## SnPb2Br6 (No. 166)
vdW-DF-cx results
unit cell volume (hexagonal axes): 937.7 Å³
number of formula units Z: 3
volume per atom: 34.73 Å³

## TaNi2Cu (Pmmn)
r²SCAN results
unit cell volume (Z = 2): 98.81 Å³
volume per atom: 12.35 Å³

## RhRu3La8 (No. 8)
r²SCAN results
unit cell volume: 848.2 Å³
number of formula units Z: 2
volume per atom: 35.34 Å³

## PbSr3H2 (No. 63)
SevenNet-l3i5 (machine-learned potential) results
remark: doubtful: it relaxed to a cell whose proportions differ from the given one's by over 8%
unit-cell volume: 638.1 Å³
number of atoms in the cell: 24
volume per atom: 26.59 Å³

## SrCsF3 (No. 221)
r²SCAN results
cell volume V (5 atoms): 108.0 Å³
volume per atom: 21.61 Å³

## RbCs2I3 (No. 139)
GGA-PBE results
unit cell volume: 710.0 Å³
number of formula units Z: 2

## thortveitite-type In2Ge2O7 (No. 12)
MACE-MPA-0 (machine-learned potential) results
unit cell volume: 296.5 Å³
number of atoms in the cell: 22
volume per atom: 13.48 Å³

## MgNaP (No. 186)
PET-MAD-S 1.6 (machine-learned potential) results
unit cell volume: 149.7 Å³
number of formula units Z: 2

## Ga2Ni3Yb (No. 191)
r²SCAN results
volume of the unit cell (18 atoms): 262.8 Å³

## CsCl-type AlPt
GGA-PBEsol results
unit cell volume (Z = 1): 28.67 Å³

## Li2Ag2ZnF6 (C2/m)
r²SCAN results
unit-cell volume (Z = 2): 263.3 Å³

## Zn2CdS2Se (No. 156)
GGA-PBE results
cell volume V (12 atoms): 277.8 Å³